r2SCAN gives BiCuIrO$_{5}$ (Cc) a density of states at the Fermi level with spin-orbit coupling of 0.21 per eV per atom.
r2SCAN gives Hf$_{2}$ZrC$_{2}$ (R$\bar{3}$m) a density of states at the Fermi level with spin-orbit coupling of 0.51 per eV per atom and a cohesive energy per atom with spin-orbit coupling (SOC) of 7.45 eV per atom.
r2SCAN gives BaPdPtAl$_{2}$ (P4/nmm) a density of states at the Fermi level with spin-orbit coupling of 0.56 per eV per atom.
r2SCAN gives HfCo$_{2}$P$_{2}$ (I4/mmm) a density of states at the Fermi level with spin-orbit coupling of 0.18 per eV per atom and a cohesive energy per atom with spin-orbit coupling (SOC) of 5.24 eV per atom.
r2SCAN gives La$_{2}$Ni$_{4}$SnP$_{3}$ (P$\bar{4}$m2) a density of states at the Fermi level with spin-orbit coupling of 0.57 per eV per atom.
r2SCAN predicts that Ba$_{2}$Sc$_{2}$Sn$_{2}$O (I4/mmm) has a density of states at the Fermi level with spin-orbit coupling of 0.00 per eV per atom.
r2SCAN gives Sr$_{2}$Pt$_{3}$ZnSi$_{4}$ (P$\bar{4}$m2) a density of states at the Fermi level with spin-orbit coupling of 0.36 per eV per atom.
r2SCAN+rVV10 gives Ca$_{3}$LaTe$_{4}$ (I4/mmm) a density of states at the Fermi level with spin-orbit coupling of 0.29 per eV per atom.
r2SCAN gives Cu$_{6}$GaSn (Pmm2) a density of states at the Fermi level with spin-orbit coupling of 0.28 per eV per atom.
r2SCAN predicts that Ir$_{3}$Cu (R$\bar{3}$m) has a density of states at the Fermi level with spin-orbit coupling of 0.75 per eV per atom and a cohesive energy per atom with spin-orbit coupling (SOC) of 5.73 eV per atom.
r2SCAN gives Sc$_{2}$Pd$_{9}$Pt (P4/mmm) a density of states at the Fermi level with spin-orbit coupling of 0.68 per eV per atom.
r2SCAN+rVV10 gives PtHg$_{4}$Cl$_{2}$ (I4/mmm) a density of states at the Fermi level with spin-orbit coupling of 0.14 per eV per atom.
r2SCAN gives Pt$_{3}$Zn (C2/m) a density of states at the Fermi level with spin-orbit coupling of 0.78 per eV per atom and a cohesive energy per atom with spin-orbit coupling (SOC) of 4.53 eV per atom.
r2SCAN gives Y$_{3}$PtGa$_{3}$Ge$_{2}$ (P$\bar{6}$2m) a density of states at the Fermi level with spin-orbit coupling of 0.38 per eV per atom.
r2SCAN+rVV10 gives AuCu3-type LaBi$_{3}$ a density of states at the Fermi level with spin-orbit coupling of 0.65 per eV per atom.
r2SCAN+rVV10 gives Mg2GeBi (R3m) a density of states at the Fermi level with spin-orbit coupling of 0.28 per eV per atom.
r2SCAN predicts that BaPd$_{3}$Sn$_{2}$ (P6/mmm) has a density of states at the Fermi level with spin-orbit coupling of 0.64 per eV per atom.
r2SCAN+rVV10 gives La$_{6}$Bi$_{2}$SbSe$_{3}$ (C2/m) a density of states at the Fermi level with spin-orbit coupling of 0.47 per eV per atom.
r2SCAN+rVV10 gives BaIn$_{3}$Bi$_{2}$ (C2/m) a density of states at the Fermi level with spin-orbit coupling of 0.51 per eV per atom.
r2SCAN gives Hf$_{2}$Co$_{2}$In (Immm) a density of states at the Fermi level with spin-orbit coupling of 0.55 per eV per atom.
r2SCAN gives IrPd$_{2}$Zn$_{3}$ (P4/mmm) a density of states at the Fermi level with spin-orbit coupling of 0.23 per eV per atom.
r2SCAN gives Ba$_{5}$Ag$_{2}$Au$_{5}$ (C2/m) a density of states at the Fermi level with spin-orbit coupling of 0.48 per eV per atom.
r2SCAN gives Au$_{2}$ZrGa (I4/mmm) a density of states at the Fermi level with spin-orbit coupling of 0.48 per eV per atom.
r2SCAN predicts that CaZrIr$_{4}$Si$_{4}$ (P4/mmm) has a density of states at the Fermi level with spin-orbit coupling of 0.22 per eV per atom and a cohesive energy per atom with spin-orbit coupling (SOC) of 6.18 eV per atom.